| Formula | Space group | System | Theory | Remark | Result |
|---|---|---|---|---|---|
| Zn3GaRhO6 | R3m | at 600 K | r2SCAN meta-GGA | - | cubic anharmonic force as a percentage of the harmonic force at classical thermal displacements 24; percentage of the inverse lifetime of heat-carrying phonons due to four-phonon collisions 15; percentage of κ_lat carried by phonon coherences 3 |
| AcTeCl | No. 129 | - | r²SCAN+rVV10 | - | ΔEf -2.45 eV per atom |
| SrGe2Te3 | No. 164 | - | PET-OMat-S (machine-learned potential) | - | elastic stiffness constant C44 39.16 GPa; Poisson's ratio (Voigt–Reuss–Hill average) 0.246; polycrystalline longitudinal elastic wave velocity vl 3.762 km/s; vt (polycrystal) 2.185 km/s; θD from elastic constants 230.1 K |
| C2/m TaTe2(20-1)/Fm-3m HfC(100) junction | - | - | r²SCAN+rVV10 | - | work of separation (WoS) 0.743 J/m²; shortest interatomic distance across the interface 3.04 Å; work function of TaTe2 minus that of HfC 0.767 eV |
| NdRh2Si2 | No. 139 | - | r2SCAN meta-GGA | - | luminous transmittance of a 10 nm thick film 34 %; spectral width of the indefinite-permittivity range 0.00 eV; mean ε2 over 800–2500 nm (interband only, no Drude term) 32 |
| SrNiPdGaSi | No. 129 | m/n superlattice, m = 1, n = 1 | HSE06 hybrid DFT | - | ΔEf -0.67 eV per atom |
| Pu2AsS | No. 166 | - | r2SCAN meta-GGA | - | S quadrupolar coupling magnitude 1.76 MHz; highest NQR transition frequency for S 0.882 MHz |
| tetragonal BaTiO3 | - | iron atom occupying a barium lattice site | r²SCAN with HSE06 band edges | By its imaginary polar vibration the perfect crystal would distort at 0 K, and these numbers are for the undistorted form | ZPL (h⁺ capture at q = 0) 2.20 eV; Franck–Condon relaxation energy on hole trapping by the 0 charge state 1.69 eV; average phonon energy ⟨ħω⟩ for hole trapping at a defect of charge 0 40 meV; lower-bound estimate of the Huang–Rhys parameter S for hole trapping in charge state 0 42.0; classical activation energy for non-radiative capture of a hole by the defect with charge 0 0.04 eV |
| LiFe(AsO4)(OH) | P-1 | - | r²SCAN+U | - | shear modulus μ 50.3 GPa; E 125 GPa; Poisson ratio 0.25; density 3.87 g/cm3; incompressibility K 80.8 GPa; elastic anisotropy index Aᵁ 0.35 |
| Au9Ag2Sn | P4/mmm | neutral Ag-on-Au antisite (site 3 of 4), 24-atom cell | HSEsol | - | electronic density of states near the Fermi level (within about 0.4 eV) 0.276 states/eV per atom |
| CsGdHgSe3 | Cmcm | - | r2SCAN meta-GGA | in its own antiferromagnetic order | magnetic moment 0.00 μB/atom |
| BiIn2S4(100) surface | No. 126 | top layer 2 S, then BiIn2 | r²SCAN+rVV10 | - | γ_surf 0.38 J/m² |